First-principles data

Q: What does DFT-r2SCAN give for Ti₄In₂C (Pnnm, No. 58)?
A: The modulus of elasticity in shear is 57 GPa and the tensile modulus is 146 GPa.

Task: estimate the DFT-r2SCAN result for Cr₄AsP₃ (Pmm2, No. 25).
Answer: modulus of elasticity in shear 71.6 GPa, tensile modulus 176 GPa, lateral contraction ratio ν 0.23, mass per unit volume 5.19 g cm⁻³, bulk modulus 105 GPa and universal anisotropic index 1.3

Q: What does DFT-r2SCAN give for YTiTaO₆ (P3̄1c, No. 163)?
A: The modulus of elasticity in shear is 79.1 GPa, the tensile modulus is 205 GPa, the lateral contraction ratio ν is 0.30, the mass per unit volume is 6.14 g cm⁻³, the bulk modulus is 160 GPa and the universal anisotropic index is 0.63.

Q: What does r²SCAN+rVV10 give for Ca₃Y₃MgTe₈ (R3̄m, No. 166)?
A: The modulus of elasticity in shear is 27.9 GPa, the tensile modulus is 69.6 GPa, the lateral contraction ratio ν is 0.25, the mass per unit volume is 4.98 g cm⁻³, the bulk modulus is 45.8 GPa and the universal anisotropic index is 0.99.

Q: What does r²SCAN+rVV10 give for BaBi₂Te₄ (Cmcm, No. 63)?
A: The modulus of elasticity in shear is 15.7 GPa, the tensile modulus is 41.7 GPa, the lateral contraction ratio ν is 0.33, the mass per unit volume is 6.82 g cm⁻³, the bulk modulus is 40.5 GPa and the universal anisotropic index is 1.2.

Q: What does DFT-r2SCAN give for elpasolite K2NaScF6 (Fm-3m)?
A: The modulus of elasticity in shear is 27.9 GPa, the tensile modulus is 70.0 GPa, the lateral contraction ratio ν is 0.26, the mass per unit volume is 2.88 g cm⁻³, the bulk modulus is 47.6 GPa and the universal anisotropic index is 0.43.

Task: estimate the DFT-r2SCAN result for Pd5Cu2Bi (I4/mmm).
Answer: modulus of elasticity in shear 41.9 GPa, tensile modulus 115 GPa, lateral contraction ratio ν 0.38, mass per unit volume 11.9 g cm⁻³, bulk modulus 155 GPa and universal anisotropic index 0.89

Q: What does DFT-r2SCAN give for MnPdP (P4/nmm, No. 129)?
A: The modulus of elasticity in shear is 48.2 GPa, the tensile modulus is 131 GPa, the lateral contraction ratio ν is 0.36, the mass per unit volume is 7.99 g cm⁻³, the bulk modulus is 150 GPa and the universal anisotropic index is 0.50.

Task: estimate the DFT-r2SCAN result for BaCaMg (I4mm, No. 107).
Answer: modulus of elasticity in shear 10 GPa and tensile modulus 25 GPa

Task: estimate the DFT-r2SCAN result for BaAlSn (P6̄m2, No. 187).
Answer: modulus of elasticity in shear 28.8 GPa, tensile modulus 70.2 GPa, lateral contraction ratio ν 0.22, mass per unit volume 4.81 g cm⁻³, bulk modulus 39.9 GPa and universal anisotropic index 0.15

Task: estimate the r²SCAN+rVV10 result for Cs₈In₂₇Sb₁₉ (R3, No. 146).
Answer: modulus of elasticity in shear 19 GPa and tensile modulus 47 GPa

Q: What does r²SCAN+rVV10 give for Li3Cd28VSe32 (R3)?
A: The modulus of elasticity in shear is 13 GPa and the tensile modulus is 36 GPa.

Task: estimate the DFT-r2SCAN result for FeNiB2 (Pmmn).
Answer: modulus of elasticity in shear 157 GPa and tensile modulus 396 GPa

Q: What does DFT-r2SCAN give for EuB₅O₇F₃ (Cmc2₁, No. 36)?
A: The modulus of elasticity in shear is 34.4 GPa, the tensile modulus is 79.2 GPa, the lateral contraction ratio ν is 0.15, the mass per unit volume is 3.55 g cm⁻³, the bulk modulus is 33.3 GPa and the universal anisotropic index is 5.2.

Q: What does DFT-r2SCAN give for TaCoZn (Cmcm, No. 63)?
A: The modulus of elasticity in shear is 82.9 GPa, the tensile modulus is 220 GPa, the lateral contraction ratio ν is 0.33, the mass per unit volume is 12.3 g cm⁻³, the bulk modulus is 209 GPa and the universal anisotropic index is 0.77.

Task: estimate the r²SCAN+rVV10 result for C₁₈H₁₉N (C2, No. 5).
Answer: modulus of elasticity in shear 4.6 GPa, tensile modulus 12.0 GPa, lateral contraction ratio ν 0.31, mass per unit volume 1.25 g cm⁻³, bulk modulus 10.3 GPa and universal anisotropic index 2.8